{"formula": "C₁₅H₁₂S₄", "sg": "P2₁2₁2, no. 18", "xc": "r2SCAN+rVV10", "bulk over shear modulus": 2.44, "longitudinal sound speed [km/s]": 3.41, "transverse sound speed [km/s]": 1.76, "mean sound speed [km/s]": 1.97, "Debye temperature [K]": 264, "minimum lattice thermal conductivity [W/(m K)]": 0.78}
{"formula": "Zr₃Mn₂Al", "sg": "P4/mmm, no. 123", "xc": "DFT (r2SCAN)", "absorption of a small sphere in water (400 to 700 nm) [μm²/μm³]": 16, "absorption of a small sphere in water (700 to 1350 nm) [μm²/μm³]": 3.5}
{"formula": "CSe2", "sg": "Cmce", "case": "at 6 GPa", "xc": "PBEsol+D3(BJ)", "lowest optical phonon at the zone centre (negative if imaginary) [cm⁻¹]": 69.24}
{"formula": "FeSi-type RuGe", "case": "+2.25% biaxial strain in the (111) plane", "expt.": "unstrained RuGe (FeSi type, P213): a = 4.846 Å (x-ray diffraction)", "xc": "DFT (r2SCAN)", "lattice constant a [Å]": 4.908, "density [g/cm³]": 9.769, "mean distance to the nearest neighbour [Å]": 2.458, "shortest distance from Ru to its first shell of neighbours [Å]": 2.428, "longest distance from Ru to its first shell of neighbours [Å]": 3.038, "strain normal to the (111) plane [%]": -1.232}
{"formula": "perovskite CrPuO₃", "xc": "r2SCAN+U", "field gradient Vzz (Cr) [×10²¹ V/m²]": -0.85, "field gradient's asymmetry (Cr)": 0.25, "quadrupole coupling size (Cr) [MHz]": 3.10, "highest NQR line (Cr) [MHz]": 1.56}
{"formula": "MgTi₂Ir₃", "sg": "P4/mmm, no. 123", "xc": "DFT (r2SCAN)", "shear modulus [GPa]": 96, "Young's modulus [GPa]": 245}
{"formula": "Sr₅P₃F", "sg": "P6₃/mcm, no. 193", "case": "p-type carriers", "xc": "r2SCAN+SOC", "Seebeck coefficient at 300 K (doping 1e+18 per cm³) [μV/K]": 328, "Seebeck coefficient at 300 K (doping 1e+19 per cm³) [μV/K]": 149, "Seebeck coefficient at 300 K (doping 1e+20 per cm³) [μV/K]": 44}
{"formula": "MnFe₅", "sg": "Cm, no. 8", "xc": "r2SCAN+SOC", "spin magnetisation [T]": 2.72}
{"formula": "Pd₄Ag₃Hg", "sg": "Cmcm, no. 63", "xc": "DFT (r2SCAN)", "formation energy [eV per atom]": -0.11}
{"formula": "CuPd₃O₈", "sg": "C2/m, no. 12", "xc": "r2SCAN+rVV10", "field gradient Vzz (Cu) [×10²¹ V/m²]": -8.37, "field gradient's asymmetry (Cu)": 0.14, "quadrupole coupling size (Cu) [MHz]": 44.5, "highest NQR line (Cu) [MHz]": 22.3}
{"formula": "VPd₂Zn", "sg": "P4/mmm, no. 123", "xc": "hybrid DFT (HSE06)", "lowest optical phonon at the zone centre (negative if imaginary) [cm⁻¹]": 103.4}
{"formula": "MnFe3", "sg": "P-6m2", "xc": "DFT (r2SCAN)", "mean Bader charge (Mn) [e]": 0.13, "mean Bader charge (Fe) [e]": -0.04}
{"formula": "TaIrZn₂", "sg": "F4̄3m, no. 216", "case": "aluminum substituting for zinc (next to 4 Ir and 4 Zn), 1 in 16", "xc": "LMBJ", "remark": "doubtful: the moment doesn't fit the electron count, so bands are partly filled on this k-mesh", "net spin moment of the cell [μB]": 0.776, "largest spin moment on one atom [μB]": 0.066}
{"formula": "Ca₂NiRuSn₄", "sg": "Amm2, no. 38", "xc": "DFT (r2SCAN)", "field gradient Vzz (Ni) [×10²¹ V/m²]": 3.01, "field gradient's asymmetry (Ni)": 0.59, "quadrupole coupling size (Ni) [MHz]": 11.8, "highest NQR line (Ni) [MHz]": 6.23, "field gradient Vzz (Ru) [×10²¹ V/m²]": -3.92, "field gradient's asymmetry (Ru)": 0.89}
{"formula": "CuRuO4", "sg": "I41/a", "xc": "r2SCAN+U+rVV10", "nearest neighbours (Ru–O) [Å]": 1.75, "nearest neighbours (Cu–O) [Å]": 2.00}
{"formula": "Hf2CrMn3", "sg": "R-3m", "xc": "DFT (r2SCAN)", "remark": "metallic, and in good metals electrons carry most of the heat", "bulk over shear modulus": 0.95, "longitudinal sound speed [km/s]": 4.42, "transverse sound speed [km/s]": 2.93, "mean sound speed [km/s]": 3.21, "Debye temperature [K]": 383, "minimum lattice thermal conductivity [W/(m K)]": 0.92}
{"formula": "Ni2PdPt6", "sg": "C2/m", "xc": "DFT (r2SCAN)", "resistivity times mean free path along worst axis [×10⁻¹⁶ Ω m²]": 16.8}
{"formula": "Nb3Mn8In", "sg": "Cm", "xc": "DFT (r2SCAN)", "largest spin moment within a sphere [μB]": 3.18}
{"formula": "Ga₃AlP₃Sb", "sg": "Amm2, no. 38", "xc": "DFT (r2SCAN)", "computed smallest direct gap [eV]": 0.467}
{"formula": "K2CaNpF8", "sg": "I-4m2", "xc": "r2SCAN+U", "magnetisation [T]": 0.19}
{"formula": "Fe2CoPdPt4", "sg": "P4mm", "xc": "DFT (r2SCAN)", "quadrupole coupling size (Pd) [MHz]": 8.10, "highest NQR line (Pd) [MHz]": 2.43}
{"formula": "RbAlS2", "sg": "Ama2", "xc": "hybrid DFT (HSE06)", "volume [Å³ per atom]": 32.4}
{"formula": "Nb₂VCo₉", "sg": "P4/mmm, no. 123", "xc": "DFT (r2SCAN)", "shear modulus [GPa]": 109, "Young's modulus [GPa]": 282, "Poisson ratio": 0.30, "density [g/cm³]": 9.19, "hydrostatic bulk modulus [GPa]": 229, "universal anisotropy index": 1.5}
{"formula": "MgPt₂Ag", "sg": "P4/mmm, no. 123", "xc": "DFT (r2SCAN)", "unscreened plasma energy of free electrons [eV]": 6.59, "least unscreened plasma energy over polarisations [eV]": 6.13, "plasmonic quality −ε1/ε2 at 633 nm": 0.35, "sunlight absorbed by an opaque piece [%]": 34, "daylight through a 10 nm film [%]": 29, "width of hyperbolic range [eV]": 0.00}
{"formula": "Cd3P2", "sg": "R-3", "xc": "HSE06 with spin-orbit coupling", "excess of the least direct gap over the band gap by HSE06 with spin-orbit coupling [eV]": 0.00, "narrowing of HSE06's band gap by spin-orbit coupling [eV]": 0.00}
{"formula": "TiAl", "sg": "P21/m", "expt.": "TiAl (L10 (γ), P4/mmm): formation enthalpy = -75.3 kJ/mol, or -0.39 eV/atom (298 K)", "xc": "MS-B86bl", "formation energy [eV per atom]": -0.37}
{"formula": "C9H10AsNO4", "sg": "P-1", "xc": "r2SCAN+rVV10", "nearest neighbours (H–O) [Å]": 0.99, "nearest neighbours (H–N) [Å]": 1.03, "nearest neighbours (C–H) [Å]": 1.08, "nearest neighbours (C–O) [Å]": 1.24, "nearest neighbours (C–C) [Å]": 1.33, "nearest neighbours (C–N) [Å]": 1.36}
{"formula": "Zr₆CrRu₅", "sg": "Immm, no. 71", "xc": "DFT (r2SCAN)", "plasma frequency [eV]": 3.54, "rms Fermi velocity [×10⁵ m/s]": 4.27, "resistivity times mean free path [×10⁻¹⁶ Ω m²]": 20.3, "lowest plasma frequency [eV]": 3.43, "highest plasma frequency [eV]": 3.65, "resistivity times mean free path along best axis [×10⁻¹⁶ Ω m²]": 18.2}
{"formula": "SrLa₄ON₄", "sg": "I4/m, no. 87", "xc": "hybrid DFT (HSE06)", "volume [Å³ per atom]": 18.3}
{"formula": "GaAlAsP", "sg": "R3m, no. 160", "xc": "r2SCAN+SOC", "undoped Seebeck coefficient (a, 900 K) [μV/K]": -198, "undoped Seebeck coefficient (c, 900 K) [μV/K]": -506}
{"formula": "ordered Hg₀.₂₅Cd₀.₇₅Te", "sg": "P4̄m2, no. 115", "case": "vacant tellurium site, site 2g at 0 0.5 0.13, in the growth that favours it most", "xc": "r2SCAN+rVV10 with HSE06 band edges", "formation energy with Fermi level in mid gap [eV]": 1.32}
{"formula": "Cd₂PtAg", "sg": "Pmmm, no. 47", "xc": "hybrid DFT (HSE06)", "remark": "doubtful: it includes the strain energy of another functional's geometry", "formation energy [eV per atom]": -0.27}